formula; space group; functional; remark; result
W2N; I4_1/amd; DFT-PBEsol; -; cell volume (12 atoms) 143.3 Å³
Ca2MnSb2; P4_2/mcm; DFT-r2SCAN; -; "unit cell volume (Z = 2) 286.4 Å³; volume per atom 28.64 Å³"
Hf5Ru3; P4/mmm; DFT-r2SCAN; -; "cell volume V 144.0 Å³; number of formula units Z 1; volume per atom 18.00 Å³"
Ti2OF5; Imm2; DFT-PBEsol; -; "unit cell volume 227.9 Å³; number of formula units Z 2"
Pt2TiSi; Cmcm; DFT-r2SCAN; -; "unit cell volume (Z = 4) 240.2 Å³; volume per atom 15.01 Å³"
zinc-blende FeO; -; DFT (LDA); not the ground state; "unit cell volume 88.81 Å³; number of formula units Z 4"
Ba5Bi5O13; C2; r2SCAN+rVV10; -; cell volume (92 atoms) 1634 Å³
antiperovskite Co3SnC; -; SevenNet-0 (machine-learned potential); -; "unit cell volume 56.71 Å³; number of formula units Z 1"